First-principles data

ClISr in C2/m, No. 12 / BEEF-vdW / unit cell volume: 469.4 Å³ / number of formula units Z: 4